Within r²SCAN, Cs3GdSb2O6 [P-3m1] is found to have a d$_{NN}$(Sb–O) of 1.94 angstrom, a d$_{NN}$(Gd–O) of 2.33 angstrom and a d$_{NN}$(Cs–O) of 3.15 angstrom.

Within r²SCAN, Be$_2$GeO$_4$ [I$\bar{4}$2d] is found to have a net spin moment of 0.00 μB per atom.

Within r2SCAN+U, Ba$_2$NbO$_6$W [Fm$\bar{3}$m] is found to have a V$_{zz}$ at the Ba nucleus of -0.018 ×10²¹ V/m², a η of the EFG at Ba of 0.00, an abs(C$_Q$) for Ba of 0.103 MHz, a highest nuclear quadrupole resonance frequency of barium of 0.051 MHz, a V$_{zz}$ at the Nb nucleus of -0.25 ×10²¹ V/m² and a η of the EFG at Nb of 0.00.

Within r²SCAN, Ni$_4$Pt$_5$Rh [P4/mmm] is found to have a saturation magnetisation μ_0M_s of 0.58 T and a spin polarization P at the Fermi energy of -56 %.

Within PET-OMat-S (machine-learned potential), Ba$_2$CoHgO$_4$ [P2/m] is found to have a lowest zone-centre optic mode frequency (negative when imaginary) of -227.3 1/cm.

Within r2SCAN, for the best-conducting or the mean polarisation, Bi$_6$Nd$_{14}$O$_{15}$ [Immm] is found to have a ħω_p of the lowest plasmon (most conductive polarisation or polarisation average) of 2.03 eV.

Ga$_4$Se$_7$Si [Pc] was studied in r2SCAN+rVV10, where its average Bader charge of Ga equals 1.06 e, its average Bader charge of Si equals 0.89 e and its average Bader charge of Se equals -0.73 e.

Within r2SCAN+rVV10, Cl$_6$Cs$_2$KRu [Fm$\bar{3}$m] is found to have an E above hull of 11 meV atom⁻¹, a cohesive energy E$_c$ of 3.48 eV per atom and a density of 3.48 g cm⁻³.

Within r2SCAN+SOC, Cu$_3$S$_3$SeV [R3m] (remark: The undoped crystal's own electrons and holes change the coefficient by 10 μV/K or more up to 10¹⁸ per cm³ at 900 K, and the second set's often at heavier doping and lower temperature too. Those values hang on the gap, and on giving electrons and holes the same relaxation time. r2SCAN usually makes a gap too narrow. HSE06 gives these bands a gap of 1.88 eV) is found to have an undoped thermopower at 600 K with ∇T along a of 598 μV/K, an undoped thermopower at 900 K with ∇T along a of 486 μV/K, a S$_c$ (undoped, 600 K) of 570 μV/K and a S$_c$ (undoped, 900 K) of 460 μV/K.

Within r2SCAN+U, CoO$_{12}$Pu$_3$Rb$_2$ [P$\bar{1}$] is found to have an absolute local spin moment on Co including SOC of 2.84 μ_B and a total spin magnetization with SOC of 8.76 μB per formula unit.

Fe$_3$RhZr$_2$ [P6$_3$/mmc] was studied in r²SCAN, where its CIELAB lightness L* equals 82, its a* value equals 1, its b* (CIELAB color) equals 0.00 and its C* equals 1.

Within r²SCAN, Au$_6$ScZr$_5$ [Cm] is found to have a Fermi-level DOS projected onto Sc 3d orbitals (per eV per Sc atom) of 0.53, a Fermi-level DOS projected onto Zr 4d orbitals (per eV per Zr atom) of 0.89 and a Fermi-level DOS projected onto Au 5d orbitals (per eV per Au atom) of 0.093.